{"formula": "Y4Al2O", "sg": "I4/mmm", "xc": "DFT (r2SCAN)", "resistivity at 300 K of a square wire 8 nm wide in r2SCAN, with any correction for spin-orbit coupling [μΩ cm]": 146.4, "Drude lifetime of the electrons at 300 K [fs]": 17.0, "phonon-limited resistivity at 77 K by Ziman's formula in r2SCAN, with any correction for spin-orbit coupling [μΩ cm]": 20.07, "plasma energy in r2SCAN [eV]": 1.60, "rise of the phonon-limited resistivity with temperature at 300 K in r2SCAN, with any correction for spin-orbit coupling [% per K]": 0.357, "ratio of the highest to the lowest resistivity by direction in r2SCAN, with any correction for spin-orbit coupling": 1.54}
{"formula": "Nb5Cu4Si4", "sg": "I4/m", "xc": "DFT (r2SCAN)", "resistivity at 300 K of a square wire 8 nm wide in r2SCAN, with any correction for spin-orbit coupling [μΩ cm]": 57.2, "Drude lifetime of the electrons at 300 K in r2SCAN, with any correction for spin-orbit coupling [fs]": 21.6, "phonon-limited resistivity at 77 K by Ziman's formula in r2SCAN, with any correction for spin-orbit coupling [μΩ cm]": 3.99, "plasma energy in r2SCAN, with any correction for spin-orbit coupling [eV]": 2.52, "rise of the phonon-limited resistivity with temperature at 300 K in r2SCAN, with any correction for spin-orbit coupling [% per K]": 0.391, "ratio of the highest to the lowest resistivity by direction": 1.44}
{"formula": "osbornite (TiN)", "xc": "DFT (r2SCAN)", "resistivity at 300 K of a square wire 8 nm wide in r2SCAN, with any correction for spin-orbit coupling [μΩ cm]": 21.1, "Drude lifetime of the electrons at 300 K in r2SCAN, with any correction for spin-orbit coupling [fs]": 4.8, "phonon-limited resistivity at 77 K by Ziman's formula [μΩ cm]": 1.19, "plasma energy in r2SCAN, with any correction for spin-orbit coupling [eV]": 7.86, "rise of the phonon-limited resistivity with temperature at 300 K in r2SCAN, with any correction for spin-orbit coupling [% per K]": 0.435, "ratio of the highest to the lowest resistivity by direction in r2SCAN, with any correction for spin-orbit coupling": 1.00}
{"formula": "Ni5CoS4", "sg": "C2", "case": "spin-orbit: if heavy", "xc": "DFT (r2SCAN)", "resistivity at 300 K of a square wire 8 nm wide in r2SCAN, with any correction for spin-orbit coupling [μΩ cm]": 45.3}
{"formula": "TiV3Zn2C2", "sg": "P3m1", "xc": "DFT (r2SCAN)", "resistivity at 300 K of a square wire 8 nm wide in r2SCAN, with any correction for spin-orbit coupling [μΩ cm]": 84.0, "Drude lifetime of the electrons at 300 K in r2SCAN, with any correction for spin-orbit coupling [fs]": 9.4, "phonon-limited resistivity at 77 K by Ziman's formula in r2SCAN, with any correction for spin-orbit coupling [μΩ cm]": 13.12, "plasma energy in r2SCAN, with any correction for spin-orbit coupling [eV]": 2.48, "rise of the phonon-limited resistivity with temperature at 300 K [% per K]": 0.376, "ratio of the highest to the lowest resistivity by direction in r2SCAN, with any correction for spin-orbit coupling": 2.17}
{"formula": "InTi3N2", "sg": "P63/mmc", "xc": "DFT (r2SCAN)", "resistivity at 300 K of a square wire 8 nm wide in r2SCAN, with any correction for spin-orbit coupling [μΩ cm]": 95.7, "Drude lifetime of the electrons at 300 K in r2SCAN, with any correction for spin-orbit coupling [fs]": 8.0, "phonon-limited resistivity at 77 K by Ziman's formula [μΩ cm]": 5.57, "plasma energy in r2SCAN, with any correction for spin-orbit coupling [eV]": 2.82, "rise of the phonon-limited resistivity with temperature at 300 K in r2SCAN, with any correction for spin-orbit coupling [% per K]": 0.449, "ratio of the highest to the lowest resistivity by direction in r2SCAN, with any correction for spin-orbit coupling": 1.04}